First-principles data

At the r2SCAN level, ordered Cs1.5K0.5OsO4 in P-3m1, no. 164 shows a distance between the nearest osmium and oxygen atoms of 1.77 Å, a distance between the nearest potassium and oxygen atoms of 2.69 Å and a distance between the nearest cesium and oxygen atoms of 2.90 Å.
At the r2SCAN level, sodium pentafluoroantimonate(III) in P212121, no. 19 shows a distance between the nearest antimony and fluorine atoms of 2.01 Å and a distance between the nearest sodium and fluorine atoms of 2.23 Å.
According to r²SCAN+rVV10, C32H26CuN8O10 in P-1, no. 2 has a distance between the nearest copper and nitrogen atoms of 2.00 Å.
According to r2SCAN, Na2Cu(SeO4)2 in P-1, no. 2 has a distance between the nearest selenium and oxygen atoms of 1.63 Å, a distance between the nearest copper and oxygen atoms of 1.94 Å and a distance between the nearest sodium and oxygen atoms of 2.34 Å.
At the r²SCAN+rVV10 level, Rb2NaSbCl6 in Fm-3m, no. 225 shows a distance between the nearest antimony and chlorine atoms of 2.63 Å, a distance between the nearest sodium and chlorine atoms of 2.66 Å and a distance between the nearest rubidium and chlorine atoms of 3.74 Å.
According to r²SCAN+rVV10, RbPtBi in C2/m, no. 12 has a distance between the nearest platinum and bismuth atoms of 2.69 Å and a distance between the nearest rubidium and platinum atoms of 3.23 Å.
At the r²SCAN+rVV10 level, Ag2CuBr4 in I-42m shows a distance between the nearest copper and bromine atoms of 2.39 Å and a distance between the nearest silver and bromine atoms of 2.72 Å.
At the r2SCAN level, GdHoCu2O2Se2 in P4mm, no. 99 shows a distance between the nearest holmium and oxygen atoms of 2.22 Å, a distance between the nearest gadolinium and oxygen atoms of 2.27 Å and a distance between the nearest copper and selenium atoms of 2.50 Å.
At the r2SCAN level, Sc4SiTe2S in P2/m, no. 10 shows a distance between the nearest scandium and silicon atoms of 2.64 Å, a distance between the nearest scandium and sulfur atoms of 2.66 Å and a distance between the nearest scandium and tellurium atoms of 2.95 Å.
At the r2SCAN level, LiCeClF4 in C2/m shows a distance between the nearest lithium and fluorine atoms of 1.82 Å, a distance between the nearest cerium and fluorine atoms of 2.11 Å and a distance between the nearest cerium and chlorine atoms of 2.78 Å.
According to r2SCAN, CsPa(AsO4)2 in P-3m1, no. 164 has a distance between the nearest arsenic and oxygen atoms of 1.63 Å, a distance between the nearest protactinium and oxygen atoms of 2.15 Å and a distance between the nearest cesium and oxygen atoms of 3.39 Å.
According to r²SCAN+U, La7AgMn8O24 in Pm-3m has a distance between the nearest manganese and oxygen atoms of 1.93 Å, a distance between the nearest lanthanum and oxygen atoms of 2.64 Å and a distance between the nearest silver and oxygen atoms of 2.85 Å.